Simulation summary

Sc2Co3Ga (space group R-3m), +1% uniaxial strain along [1-100] by TASK => density of electronic states g(E) within roughly 0.2 eV on either side of the Fermi level 1.097 states/eV per atom
orthorhombic Y3Au (space group Pnma) by DFT-r2SCAN => bulk elastic modulus 52 GPa
monoclinic HgIn4Te3 (space group P2/c) by r2SCAN+rVV10 => formation energy -0.29 eV/atom
tetragonal BaCuF4 (space group I4/mcm) by r2SCAN+U => E_above_hull 28 meV/atom, ρ_calc 4.69 g cm⁻³